Simulation summary

With DFT (r2SCAN), we obtain for TiMoFeRu3GaGe (space group P4/nmm) (remark: the magnetic order is undecided) a max. atomic moment of 1.19 Bohr magnetons, a μ_0M_s of 0.00 T, an unsigned degree of spin polarisation at EF of 0.00 % and a magnetic energy difference ΔE = E_other − EFM (lowest-energy other order) of -1 meV per magnetic atom.
With DFT (r2SCAN), we obtain for CeIr3B (space group Cm) (remark: the magnetic order is undecided) a max. atomic moment of 0.62 Bohr magnetons, a μ_0M_s of 0.05 T, an unsigned degree of spin polarisation at EF of 31 % and a magnetic energy difference ΔE = E_other − EFM (lowest-energy other order) of 0.0 meV per magnetic atom.
Calculations on Sr9LaNi5O20 (space group Imm2) with DFT (r2SCAN) (remark: the magnetic order is undecided) yield a max. atomic moment of 0.54 Bohr magnetons, a μ_0M_s of 0.05 T, an unsigned degree of spin polarisation at EF of 13 % and a magnetic energy difference ΔE = E_other − EFM (lowest-energy other order) of 0.0 meV per magnetic atom.
Calculations on TmNiO3 (space group Pnma) with DFT (r2SCAN) (remark: 4f moments left out) yield a max. atomic moment of 1.32 Bohr magnetons, a μ_0M_s of 0.23 T and a magnetic energy difference ΔE = E_other − EFM (lowest-energy other order) of 12 meV per magnetic atom.